First-principles data

We ran DFT (PBEsol) on Sc4MnCrCo6 (C2/m) (remark: another spin order may be lower) and found that its net magnetic moment is 7.93 μB per formula unit. When CaTc2Zn3 (P6/mmm) is calculated with DFT (PBEsol), the net magnetic moment is 0.00 μB per formula unit. We ran DFT (r2SCAN) on PuBN2 (R-3c) and found that its net magnetic moment is 5.0 μB per formula unit. When InVNbO6 (P4_2nm) is calculated with DFT (r2SCAN) (remark: another spin order may be lower), the net magnetic moment is 1.00 μB per formula unit. We ran LAK on Co2Ir2NiCu3 (P1) (remark: another spin order may be lower) and found that its net magnetic moment is 6.07 μB per formula unit. We ran DFT (r2SCAN) on CaPdO2 (Cmcm) and found that its net magnetic moment is 0.00 μB per formula unit. We ran DFT (r2SCAN) on Zr6RuBi2 (P-62m) and found that its net magnetic moment is 0.00 μB per formula unit. When CuMg23Mo7ReN32 (P1) is calculated with r²SCANh, the net magnetic moment is 0.00 μB per formula unit. We ran HISS on NpRh2Ge2 (I4/mmm) and found that its net magnetic moment is 4.27 μB per formula unit. We ran DFT (r2SCAN) on Ta5Mo11 (Pm) and found that its net magnetic moment is 0.00 μB per formula unit. We ran vdW-DF-cx on InGeTe3 (R-3) and found that its net magnetic moment is 0.00 μB per formula unit. When NpAs2 (neptunium diarsenide) (Cmce) is calculated with DFT (r2SCAN) (remark: another spin order may be lower), the net magnetic moment is 3.70 μB per formula unit. When Sr2MnTaO6 (I4/m) is calculated with DFT (r2SCAN), the net magnetic moment is 0.00 μB per formula unit. We ran DFT (PBE) on CoCuIn (P3m1) (remark: another spin order may be lower) and found that its net magnetic moment is 1.21 μB per formula unit. When Na2HgO2 (I4/mmm) is calculated with r²SCAN+rVV10, the net magnetic moment is 0.00 μB per formula unit. We ran DFT-LDA on MnNi2Ga (P4/mmm) and found that its net magnetic moment is 4.12 μB per formula unit. We ran r²SCAN+D4 on LuBr3 (lutetium bromide) (R-3) and found that its net magnetic moment is 0.00 μB per formula unit. When MnNiP (F-43m) is calculated with DFT (r2SCAN), the net magnetic moment is 4.00 μB per formula unit. When Zr2NCl2 (P-3m1) is calculated with DFT (PBE), the net magnetic moment is 0.00 μB per formula unit. We ran WC on Na2Mn3VO8 (R-3m) (remark: another spin order may be lower) and found that its net magnetic moment is 10.30 μB per formula unit. We ran DFT (r2SCAN) on Zr6FeCo5 (Cmmm) and found that its net magnetic moment is 5.21 μB per formula unit. We ran hybrid DFT (HSE06) on SrMg2O3 (Cmc21) and found that its net magnetic moment is 0.00 μB per formula unit. When BaRuPtO6 (P312) is calculated with hybrid DFT (HSE06), the net magnetic moment is 2.00 μB per formula unit. When Pt4NiAg (P4/mmm) is calculated with hybrid DFT (HSE06), the net magnetic moment is 2.15 μB per formula unit. When Li2HfWO6 (R3) is calculated with r²SCAN+U, the net magnetic moment is 0.00 μB per formula unit. We ran DFT (PBEsol) on MnCoB (Pnma) and found that its net magnetic moment is 0.00 μB per formula unit. When CoNi6Al (P4/mmm) is calculated with revTPSS, the net magnetic moment is 4.71 μB per formula unit. When Ni3S4 (trinickel tetrasulfide) (Fd-3m) is calculated with BEEF-vdW, the net magnetic moment is 0.00 μB per formula unit. We ran DFT (r2SCAN) on Cs5CoCl4F4 (Pm) and found that its net magnetic moment is 0.00 μB per formula unit. When Mg3TiSe5 (C2/m) is calculated with r²SCAN+rVV10, the net magnetic moment is 0.00 μB per formula unit. When Sc3MoN5 (R-3m) is calculated with DFT (r2SCAN), the net magnetic moment is 0.00 μB per formula unit. We ran r²SCAN+rVV10 on PbSn3O8 (R-3) and found that its net magnetic moment is 0.00 μB per formula unit.